When Hf2ZrS6 in #12 is calculated with r2SCAN+rVV10, the enthalpy of formation is -1.79 eV atom⁻¹.
When Cu3TiO4 in #10 is calculated with r2SCAN+U, the enthalpy of formation is -1.62 eV atom⁻¹.